DFT results

## CaPdO3 (No. 182)
DFT-r2SCAN results
conventional cell volume (10 atoms): 135.3 Å³
volume per atom: 13.53 Å³

## Ga2Al3BAs6 (P3m1)
MACE-MPA-0 (machine-learned potential) results
conventional cell volume (Z = 1): 265.3 Å³

## WMoTe4 (No. 164)
rev-vdW-DF2 results
conventional cell volume (12 atoms): 304.9 Å³

## Au3Ag7 (No. 12)
r2SCAN+D3(BJ)-ATM results
conventional cell volume (20 atoms): 342.5 Å³